We ran r2SCAN on VFe2Pt in P4/mmm and found that its reflectance at a wavelength of 450 nm is 63 %, its reflectance at a wavelength of 550 nm is 65 %, its reflectance at a wavelength of 633 nm is 63 % and its reflectance at a wavelength of 650 nm is 63 %.
When CuAsBr in R-3m is calculated with r2SCAN+rVV10, the reflectance at a wavelength of 450 nm is 27 %, the reflectance at a wavelength of 550 nm is 28 %, the reflectance at a wavelength of 633 nm is 28 % and the reflectance at a wavelength of 650 nm is 29 %.
When YNiRh2Si2 in Imma is calculated with r2SCAN, the reflectance at a wavelength of 450 nm is 44 %, the reflectance at a wavelength of 550 nm is 48 %, the reflectance at a wavelength of 633 nm is 54 % and the reflectance at a wavelength of 650 nm is 55 %.
When Ag4InAl2 in P3m1 is calculated with r2SCAN, the reflectance at a wavelength of 450 nm is 77 %, the reflectance at a wavelength of 550 nm is 76 %, the reflectance at a wavelength of 633 nm is 74 % and the reflectance at a wavelength of 650 nm is 74 %.
We ran r2SCAN on Ta2FeNi9 in P4/mmm and found that its reflectance at a wavelength of 450 nm is 62 %, its reflectance at a wavelength of 550 nm is 63 %, its reflectance at a wavelength of 633 nm is 62 % and its reflectance at a wavelength of 650 nm is 63 %.
We ran r2SCAN+rVV10 on AgNiTe4 in P2/m and found that its reflectance at a wavelength of 450 nm is 65 %, its reflectance at a wavelength of 550 nm is 70 %, its reflectance at a wavelength of 633 nm is 74 % and its reflectance at a wavelength of 650 nm is 74 %.
We ran r2SCAN+rVV10 on Cs3Tl2Br7 in I4/mmm and found that its reflectance at a wavelength of 450 nm is 9 %, its reflectance at a wavelength of 550 nm is 13 %, its reflectance at a wavelength of 633 nm is 10 % and its reflectance at a wavelength of 650 nm is 9 %.
When Pd4Pt2Bi in C2/m is calculated with r2SCAN, the reflectance at a wavelength of 450 nm is 60 %, the reflectance at a wavelength of 550 nm is 63 %, the reflectance at a wavelength of 633 nm is 66 % and the reflectance at a wavelength of 650 nm is 67 %.
When Sc3RuGa2 in P4/mmm is calculated with r2SCAN, the reflectance at a wavelength of 450 nm is 53 %, the reflectance at a wavelength of 550 nm is 57 %, the reflectance at a wavelength of 633 nm is 57 % and the reflectance at a wavelength of 650 nm is 57 %.
When ordered BaZn2Ga0.5Al1.5 in P-4m2 is calculated with r2SCAN, the reflectance at a wavelength of 450 nm is 55 %, the reflectance at a wavelength of 550 nm is 54 %, the reflectance at a wavelength of 633 nm is 55 % and the reflectance at a wavelength of 650 nm is 55 %.
We ran r2SCAN on FeNi2ZnC in P4/mmm and found that its reflectance at a wavelength of 450 nm is 45 %, its reflectance at a wavelength of 550 nm is 47 %, its reflectance at a wavelength of 633 nm is 52 % and its reflectance at a wavelength of 650 nm is 53 %.
We ran r2SCAN on Sr2Ni2Ga3 in C2/m and found that its reflectance at a wavelength of 450 nm is 48 %, its reflectance at a wavelength of 550 nm is 49 %, its reflectance at a wavelength of 633 nm is 49 % and its reflectance at a wavelength of 650 nm is 48 %.
When B2 FeCo is calculated with r2SCAN, the reflectance at a wavelength of 450 nm is 49 %, the reflectance at a wavelength of 550 nm is 50 %, the reflectance at a wavelength of 633 nm is 53 % and the reflectance at a wavelength of 650 nm is 53 %.
We ran r2SCAN on W5RuPt4 in P4/mmm and found that its reflectance at a wavelength of 450 nm is 60 %, its reflectance at a wavelength of 550 nm is 61 %, its reflectance at a wavelength of 633 nm is 60 % and its reflectance at a wavelength of 650 nm is 60 %.
We ran r2SCAN+rVV10 on Sc2HfTe4 in C2/m and found that its reflectance at a wavelength of 450 nm is 35 %, its reflectance at a wavelength of 550 nm is 32 %, its reflectance at a wavelength of 633 nm is 30 % and its reflectance at a wavelength of 650 nm is 30 %.
We ran r2SCAN+rVV10 on Nb2Se in P4/nmm and found that its reflectance at a wavelength of 450 nm is 44 %, its reflectance at a wavelength of 550 nm is 49 %, its reflectance at a wavelength of 633 nm is 52 % and its reflectance at a wavelength of 650 nm is 53 %.
When Sc2OsIr in Fm-3m is calculated with r2SCAN, the reflectance at a wavelength of 450 nm is 40 %, the reflectance at a wavelength of 550 nm is 44 %, the reflectance at a wavelength of 633 nm is 51 % and the reflectance at a wavelength of 650 nm is 51 %.
When Dy2MgSi2 in P4/mbm is calculated with r2SCAN, the reflectance at a wavelength of 450 nm is 48 %, the reflectance at a wavelength of 550 nm is 49 %, the reflectance at a wavelength of 633 nm is 46 % and the reflectance at a wavelength of 650 nm is 45 %.
When YSc2Ir3 in P4/mmm is calculated with r2SCAN, the reflectance at a wavelength of 450 nm is 34 %, the reflectance at a wavelength of 550 nm is 52 %, the reflectance at a wavelength of 633 nm is 65 % and the reflectance at a wavelength of 650 nm is 67 %.
When Nb5Sn in Cmmm is calculated with r2SCAN, the reflectance at a wavelength of 450 nm is 51 %, the reflectance at a wavelength of 550 nm is 55 %, the reflectance at a wavelength of 633 nm is 61 % and the reflectance at a wavelength of 650 nm is 61 %.
When YPt2In2 in P4/nmm is calculated with r2SCAN, the reflectance at a wavelength of 450 nm is 41 %, the reflectance at a wavelength of 550 nm is 49 %, the reflectance at a wavelength of 633 nm is 58 % and the reflectance at a wavelength of 650 nm is 60 %.
We ran r2SCAN on IrSb2 in Pnnm and found that its reflectance at a wavelength of 450 nm is 45 %, its reflectance at a wavelength of 550 nm is 40 %, its reflectance at a wavelength of 633 nm is 41 % and its reflectance at a wavelength of 650 nm is 41 %.
We ran r2SCAN on MnPd2Ag in P4/mmm and found that its reflectance at a wavelength of 450 nm is 62 %, its reflectance at a wavelength of 550 nm is 62 %, its reflectance at a wavelength of 633 nm is 62 % and its reflectance at a wavelength of 650 nm is 62 %.
We ran r2SCAN+rVV10 on Pd2PtSe6 in C2/m and found that its reflectance at a wavelength of 450 nm is 52 %, its reflectance at a wavelength of 550 nm is 49 %, its reflectance at a wavelength of 633 nm is 51 % and its reflectance at a wavelength of 650 nm is 51 %.
When Ba2Au3In in Fmmm is calculated with r2SCAN, the reflectance at a wavelength of 450 nm is 48 %, the reflectance at a wavelength of 550 nm is 55 %, the reflectance at a wavelength of 633 nm is 55 % and the reflectance at a wavelength of 650 nm is 55 %.
When Ti4ZnPN2 in P-6m2 is calculated with r2SCAN, the reflectance at a wavelength of 450 nm is 54 %, the reflectance at a wavelength of 550 nm is 50 %, the reflectance at a wavelength of 633 nm is 50 % and the reflectance at a wavelength of 650 nm is 51 %.
When LaPd2Si2 in P4/nmm is calculated with r2SCAN, the reflectance at a wavelength of 450 nm is 44 %, the reflectance at a wavelength of 550 nm is 45 %, the reflectance at a wavelength of 633 nm is 51 % and the reflectance at a wavelength of 650 nm is 52 %.
When SrY3Mg4 in P4/mmm is calculated with r2SCAN, the reflectance at a wavelength of 450 nm is 51 %, the reflectance at a wavelength of 550 nm is 52 %, the reflectance at a wavelength of 633 nm is 55 % and the reflectance at a wavelength of 650 nm is 55 %.
We ran r2SCAN on LaIrAl5 in P4/mmm and found that its reflectance at a wavelength of 450 nm is 48 %, its reflectance at a wavelength of 550 nm is 47 %, its reflectance at a wavelength of 633 nm is 53 % and its reflectance at a wavelength of 650 nm is 53 %.
We ran r2SCAN on YRh2Sn in P63/mmc and found that its reflectance at a wavelength of 450 nm is 52 %, its reflectance at a wavelength of 550 nm is 57 %, its reflectance at a wavelength of 633 nm is 59 % and its reflectance at a wavelength of 650 nm is 60 %.
When CaZnBi in C2/m is calculated with r2SCAN+rVV10, the reflectance at a wavelength of 450 nm is 53 %, the reflectance at a wavelength of 550 nm is 49 %, the reflectance at a wavelength of 633 nm is 47 % and the reflectance at a wavelength of 650 nm is 47 %.
We ran r2SCAN on Ba2MgAg7 in P-4m2 and found that its reflectance at a wavelength of 450 nm is 67 %, its reflectance at a wavelength of 550 nm is 66 %, its reflectance at a wavelength of 633 nm is 69 % and its reflectance at a wavelength of 650 nm is 69 %.